Calculated properties

Mg5ZnN4 [Pmmn]; r²SCANh; net magnetic moment: 0.00 μB per formula unit
CrAu5 [Cmmm]; PBEsol (remark: other calculations of this phase find no net moment); net magnetic moment: 4.17 μB per formula unit
D022 TiAl₃ [#139]; r2SCAN; net magnetic moment: 0.00 μB per formula unit
fluorite NpO₂; r2SCAN; net magnetic moment: 3.0 μB per formula unit
Sc₆Ni₁₆Si₇ G-phase; r2SCAN; net magnetic moment: 1.01 μB per formula unit
CeOs₂RhB₂ [#65]; r2SCAN (remark: the magnetic order is undecided); net magnetic moment: 0.44 μB per formula unit
LiMoCl4 [P2/c]; r²SCAN+rVV10; net magnetic moment: 3.0 μB per formula unit
Cu3FeRh4O9 [R3m]; r²SCAN+U (remark: the magnetic order is undecided); net magnetic moment: 0.00 μB per formula unit
Al3VO4Cl4 [Fmm2]; LDA+U (remark: another spin order may be lower); net magnetic moment: 2.00 μB per formula unit
Fe₅Co₃ [#229]; OFR2; net magnetic moment: 18.6 μB per formula unit
InGaGe₂Te [#74]; r²SCAN+rVV10; net magnetic moment: 0.00 μB per formula unit
AlSiO₃ [#162]; r²SCAN+rVV10; net magnetic moment: 0.00 μB per formula unit